## SnSbAs₂ in R3m, no. 160
rVV10 results
density of states within about 0.4 eV of the Fermi energy: 0.475 states/eV per atom
elastic stiffness constant C11: 72.62 GPa
elastic stiffness constant C12: 32.23 GPa
elastic stiffness constant C13: 18.70 GPa
elastic stiffness constant C33: 35.95 GPa
elastic stiffness constant C44: -8.86 GPa